compound & symmetry & theory & result \\
\hline
Y3Rh4P4 & Immm & r²SCAN & electric field gradient V$_{zz}$ at Rh 4.16 ×10²¹ V/m²; asymmetry parameter of the electric field gradient at Rh 0.77 \\
orthorhombic copper hafnium tin sulfide CuHfSnS$_{3}$ & Pmma & r²SCAN+rVV10 & electric field gradient V$_{zz}$ at Cu -2.87 ×10²¹ V/m²; asymmetry parameter of the electric field gradient at Cu 0.80; Cu quadrupolar coupling constant C$_{Q}$ (absolute value) 15.3 MHz; highest-frequency Cu NQR line 8.42 MHz; electric field gradient V$_{zz}$ at Hf -7.16 ×10²¹ V/m²; asymmetry parameter of the electric field gradient at Hf 0.25 \\
monoclinic Th(C$_{2}$O$_{4}$)$_{2}$·2H$_{2}$O & C2/c & r²SCAN+rVV10 & electric field gradient V$_{zz}$ at Th 15.7 ×10²¹ V/m²; asymmetry parameter of the electric field gradient at Th 0.28; Th quadrupolar coupling constant C$_{Q}$ (absolute value) 1179 MHz; highest-frequency Th NQR line 348 MHz \\
monoclinic chromium niobium sulfide CrNb$_{2}$S$_{6}$ & C2/m & r²SCAN+rVV10 & electric field gradient V$_{zz}$ at Cr -2.80 ×10²¹ V/m²; asymmetry parameter of the electric field gradient at Cr 0.86; Cr quadrupolar coupling constant C$_{Q}$ (absolute value) 10.2 MHz; highest-frequency Cr NQR line 5.67 MHz; electric field gradient V$_{zz}$ at Nb -6.11 ×10²¹ V/m²; asymmetry parameter of the electric field gradient at Nb 0.23 \\